| Crystal | Symmetry | Method | Sizes of the largest moments within atomic spheres (Pt) [μB] | Sizes of the largest moments within atomic spheres (O) [μB] |
|---|---|---|---|---|
| Y$_{6}$PtO$_{12}$ | R$\bar{3}$, rhombohedral | HSE06 | 0.70 | 0.21 |